Calculated properties

Compound & Symmetry & Functional & Result \\
\hline
La$_2$MgGe$_6$ & No. 12 & r2SCAN & V$_{zz}$ at the La nucleus -3.69 ×10²¹ V/m²; EFG asymmetry parameter η at the La site 0.39; magnitude of C$_Q$(La) 18.4 MHz; maximum lanthanum nuclear quadrupole resonance (NQR) frequency 3.88 MHz; V$_{zz}$ at the Mg nucleus 1.73 ×10²¹ V/m²; EFG asymmetry parameter η at the Mg site 0.48 \\
Ba2CeAlS5 & Cmc21 & r²SCAN+rVV10 shifted to the HSE06 gap & refractive index for 589 nm light polarised parallel to the a-axis 2.17; refractive index n along [010] at λ = 589 nm 2.13; RI at 589 nm (along c) 2.12 \\